DFT results

Formula & Symmetry & Method & Remark & Result \\
\hline
cubic perovskite SrZrO3 & - & DFT (PBEsol) & - & unit cell volume (5 atoms) 70.15 Å³ \\
Br6 Rb1 V1 & C2/m & r2SCAN meta-GGA & - & unit cell volume 550.6 Å³; number of formula units Z 2 \\
Al8 Mo1 Ta1 Ti2 & Pm & EAM (force field) & doubtful: it relaxed to a cell whose proportions differ from the given one's by over 8% & unit cell volume (12 atoms) 205.6 Å³ \\
Cs3RbSc4S8 & R3m & r2SCAN meta-GGA & - & unit cell volume (hexagonal axes) 1231 Å³; number of atoms in the cell 48 \\
Cu1 Ni1 P6 & Pn-3 & r2SCAN meta-GGA & - & unit cell volume (32 atoms) 497.6 Å³ \\
SrTiF6 & R-3m & DFT (PBEsol) & - & unit cell volume (hexagonal axes, 24 atoms) 308.5 Å³ \\
In1 N3 W1 & I-42d & r2SCAN meta-GGA & - & unit cell volume 668.0 Å³; number of formula units Z 8; volume per atom 16.70 Å³ \\
Ga3Al2P4As & Cm & GFN1-xTB (tight binding) & - & unit cell volume 443.7 Å³; number of formula units Z 2; volume per atom 22.18 Å³ \\
ordered Hg0.25Zn0.75Te0.25S0.75 & Cm & DFT (PBEsol) & - & unit cell volume (16 atoms) 363.3 Å³ \\
Ag2 F5 Zn1 & Cmcm & r²SCAN+D3(BJ) & - & unit cell volume 485.8 Å³; number of formula units Z 4 \\
Hf2 P1 Se2 & R-3m & r²SCAN+D4 & - & unit cell volume (hexagonal axes) 332.9 Å³; number of formula units Z 3 \\
As1 Cs3 Nb2 Se11 & Cc & DFT (PBEsol) & - & unit cell volume (68 atoms) 2094 Å³ \\
Hf4 In1 Nb4 Sn1 & Cmmm & PET-OMat-S (machine-learned potential) & - & unit cell volume (20 atoms) 409.2 Å³; volume per atom 20.46 Å³ \\
C18H10Cl2O2S2 & P-1 & r²SCAN+D4 & - & unit cell volume 376.9 Å³; number of formula units Z 1 \\
Al12 Eu1 Mg16 & I-43m & PBE+U & - & unit cell volume 1184 Å³; number of formula units Z 2 \\
Ag6 Si2 Y1 & P4/mmm & r2SCAN meta-GGA & - & unit cell volume (Z = 1) 161.3 Å³ \\
Ba3 P4 & Fdd2 & r2SCAN meta-GGA & - & unit cell volume (Z = 8) 1702 Å³; volume per atom 30.40 Å³ \\
Zn5S4Te & P3m1 & HSE12s & - & unit cell volume 433.6 Å³; number of formula units Z 2 \\
normal spinel Mg2SnO4 & Fd-3m & SevenNet-l3i5 (machine-learned potential) & - & unit cell volume (56 atoms) 652.3 Å³ \\
KRbZnSe2 & Ima2 & r²SCAN0+SOC & - & unit cell volume (20 atoms) 615.8 Å³ \\
Ge1 Ti1 Zn1 & Cmcm & r2SCAN meta-GGA & - & unit cell volume (12 atoms) 188.9 Å³ \\
In4 Ni1 & I4/mmm & r2SCAN meta-GGA & - & unit cell volume 216.7 Å³; number of formula units Z 2; volume per atom 21.67 Å³ \\
La1 O2 & Fm-3m & PET-OMat-S (machine-learned potential) & - & unit cell volume 192.0 Å³; number of atoms in the cell 12 \\
rock-salt EuSe & Fm-3m & r²SCAN+rVV10 & - & unit cell volume 224.6 Å³; number of atoms in the cell 8 \\